Calculated properties

r2SCAN+rVV10 gives TbZn (110) deposited on aluminum fluoride (01-12) a shortest distance across of 2.15 Å and an interface dipole of -1.92 eV.

r2SCAN+rVV10 gives NiMnSb (111) deposited on thallium bismuth sulfide (0001) a shortest distance across of 2.19 Å.

r2SCAN+rVV10 predicts that I41/amd YSi2(001) on P-4m2 Ga2AsP(001) [zincblende (100)] has a shortest distance across of 2.35 Å and an interface dipole of 0.37 eV.

r2SCAN+rVV10 gives I41md TaP(103) on R-3m Bi2Te2S(0001) a shortest distance across of 3.06 Å.

r2SCAN+rVV10 gives δ-NbN (100) deposited on indium(I) iodide (010) a shortest distance across of 3.07 Å and an interface dipole of 0.05 eV.

r2SCAN+rVV10 gives titanium disilicide (021) (Cmcm) deposited on antimony selenide (101) a shortest distance across of 2.27 Å and an interface dipole of 0.03 eV.

r2SCAN+rVV10 predicts that Hf5Te4 (110) deposited on calcium hydride iodide (001) has a shortest distance across of 3.52 Å and an interface dipole of 0.314 eV.

r2SCAN+rVV10 gives lithium (110) deposited on zirconium monotelluride (10-11), lattice match 3 a shortest distance across of 2.67 Å and a contact potential of -0.0134 eV.